{"compound": "AlMo₄N₅", "space_group": "P6₃mc", "method": "r2SCAN", "magnetic moment [μB per formula unit]": 0.00}
{"compound": "LuCr2Ga2", "space_group": "I4/mmm", "method": "MS1", "total magnetic moment [μB per formula unit]": 0.00}
{"compound": "Pb₂TeI₂", "space_group": "R3̄m", "method": "rev-vdW-DF2", "net magnetic moment [μB/formula unit]": 0.00}
{"compound": "KNiPaO₄", "space_group": "Imma", "method": "r²SCAN+U", "total magnetic moment [μB/formula unit]": 0.00}
{"compound": "Cr₂CN", "space_group": "P4/mmm", "method": "LDA (VWN)", "magnetic moment per formula unit [μB]": 0.00}
{"compound": "MgCo₂(PO₄)₂", "space_group": "P2₁/c", "method": "r2SCAN", "magnetic moment per formula unit [μB]": 0.00}
{"compound": "MnFePtNi₅", "space_group": "Pmmm", "method": "PBE", "remark": "another spin order may be lower", "magnetic moment [μB/formula unit]": 9.64}
{"compound": "epsilon-Ti2N", "space_group": "P42/mnm", "method": "PBEsol", "total spin moment [μB/formula unit]": 0.00}
{"compound": "YSbSe₄", "space_group": "Pmn2₁", "method": "HSE06+D3", "magnetic moment [μB per formula unit]": 0.00}
{"compound": "TaAsF8", "space_group": "P21/m", "method": "r²SCAN+D4", "total magnetic moment per formula unit [μB]": 0.00}
{"compound": "Ti₆CrFe₅N₂", "space_group": "P4mm", "method": "r2SCAN", "remark": "the magnetic order is undecided", "total magnetic moment [μB/formula unit]": 0.00}
{"compound": "Hf₂GeO₆", "space_group": "P2/c", "method": "r2SCAN", "magnetic moment per formula unit [μB]": 0.00}